DFT (r2SCAN) run on HfZrO4 [Pc], pair made of a Ga-on-Hf substitution and a La-on-Zr substitution, ordered alloy structure (remark: some electrons of Ga_Hf–La_Zr(-4) may be the host's own; the host may rearrange around Ga_Hf–La_Zr(-4); some electrons of Ga_Hf(-3) may be the host's own; the host may rearrange around Ga_Hf(-3)) finished: binding energy E_b for Ga(Hf)′′′ + La(Zr)′ ⇌ (Ga(Hf)–La(Zr))′′′′ (> 0 is attractive) = -0.20 eV
hybrid DFT (HSE06) run on c-Si, pair made of a substitutional Te dopant and interstitial F finished: binding energy E_b for Te(Si)^•• + F(i)′ ⇌ (Te(Si)–F(i))^• (> 0 is attractive) = 1.50 eV, binding energy E_b for Te(Si)^• + F(i)′ ⇌ (Te(Si)–F(i))^× (> 0 is attractive) = 1.11 eV
DFT (r2SCAN) run on cubic CaF2, pair made of an Y-on-Ca substitution and a F interstitial (remark: the host may rearrange around Y_Ca–F_i(-2); the host may rearrange around Y_Ca(-1)) finished: binding energy E_b for Y(Ca)′ + F(i)′ ⇌ (Y(Ca)–F(i))′′ (> 0 is attractive) = -0.20 eV
hybrid DFT (HSE06) run on 2H-WS2 [P63/mmc], Mo on W's site next to a vacancy of W (remark: Mo_W–v_W(-3) may not be converged; v_W(-3) may not be converged) finished: binding energy E_b for Mo(W)^× + V(W)′′′ ⇌ (Mo(W)–V(W))′′′ (> 0 is attractive) = 0.03 eV
hybrid DFT (HSE06) run on CuAu-I ordered InGaAs2 [P-4m2], S on As's site next to Sn on In's site, an ordered alloy finished: binding energy E_b for p-type limit, E_F = E_v (> 0 is attractive) = -0.57 eV, binding energy E_b for E_F = E_v + E_g/2 (> 0 is attractive) = -0.57 eV, binding energy E_b for n-type limit, E_F = E_c (> 0 is attractive) = -0.57 eV, binding energy E_b for neutral defects (> 0 is attractive) = -0.57 eV
PBE0 run on beta-Si3N4, pair made of an O-on-N substitution and a missing N atom (remark: the host may rearrange around O_N–v_N(-3); the host may rearrange around O_N(-1)) finished: binding energy E_b for O(N)′ + V(N)′′ ⇌ (O(N)–V(N))′′′ (> 0 is attractive) = 1.01 eV
hybrid DFT (HSE06) run on 4H-SiC, pair made of a Cl-on-C substitution and a P-on-C substitution (remark: Cl_C–P_C(+4) may not be converged) finished: binding energy E_b for Cl(C)^••• + P(C)^• ⇌ (Cl(C)–P(C))^•••• (> 0 is attractive) = -1.31 eV
DFT (r2SCAN) run on monoclinic ZrO2 [P21/c], pair made of a La-on-Zr substitution and a Nb-on-Zr substitution (remark: the host may rearrange around La_Zr–Nb_Zr(+2); the host may rearrange around La_Zr(+1)) finished: binding energy E_b for La(Zr)^• + Nb(Zr)^• ⇌ (La(Zr)–Nb(Zr))^•• (> 0 is attractive) = -0.03 eV
hybrid DFT (HSE06) run on hexagonal GaN, pair made of a C-on-Ga substitution and an In-on-Ga substitution finished: binding energy E_b for C(Ga)^•• + In(Ga)^× ⇌ (C(Ga)–In(Ga))^•• (> 0 is attractive) = 0.47 eV, binding energy E_b for C(Ga)^• + In(Ga)^× ⇌ (C(Ga)–In(Ga))^• (> 0 is attractive) = 0.20 eV, binding energy E_b for C(Ga)^• + In(Ga)^× + e⁻ ⇌ (C(Ga)–In(Ga))^× (> 0 is attractive) = 0.40 eV
DFT (r2SCAN) run on alpha-quartz SiO2 [P3221], B on Si's site next to interstitial Li finished: binding energy E_b for B(Si)^× + Li(i)^• ⇌ (B(Si)–Li(i))^• (> 0 is attractive) = 0.42 eV, binding energy E_b for B(Si)′ + Li(i)^• ⇌ (B(Si)–Li(i))^× (> 0 is attractive) = 1.45 eV
DFT (r2SCAN) run on anatase (TiO2), pair made of a N-on-O substitution and a N-on-O substitution (remark: a level of N_O–N_O may be missing) finished: binding energy E_b for N(O)′ + N(O)^••••• ⇌ (N(O)–N(O))^•••• (> 0 is attractive) = 4.30 eV, binding energy E_b for N(O)′ + N(O)′ ⇌ (N(O)–N(O))′′ (> 0 is attractive) = -0.07 eV
hybrid DFT (HSE06) run on zinc blende BN, pair made of a C-on-N substitution and a missing B atom (remark: C_N–v_B can rearrange into a lower defect) finished: binding energy E_b for E_F = E_v + E_g/2 (> 0 is attractive) = 0.58 eV, binding energy E_b for neutral defects (> 0 is attractive) = 2.14 eV